crystal  space group  case  theory  result
2H-GaS  -  holes in the valence band  HSE06 with spin–orbit coupling  Seebeck coefficient at 300 K (doping 1e+18 per cm³) 497 μV/K; Seebeck coefficient at 300 K (doping 1e+19 per cm³) 301 μV/K; Seebeck coefficient at 300 K (doping 1e+20 per cm³) 124 μV/K
Pd₄MgY₂Ge₃  No. 115  -  r2SCAN meta-GGA  reflectance (450 nm) 38 %; reflectance (550 nm) 48 %; reflectance (633 nm) 53 %; reflectance (650 nm) 54 %
PtRa₂H₄  No. 139  -  r2SCAN meta-GGA  energy above hull 0.0 meV/atom; cohesive energy 3.18 eV/atom; density 8.11 g/cm³; formation energy with spin-orbit coupling -0.603 eV/atom
PdRuW  No. 63  -  r2SCAN meta-GGA  elastic constant (C44) 63.2 GPa; elastic constant (C55) 114 GPa; elastic constant (C66) 115 GPa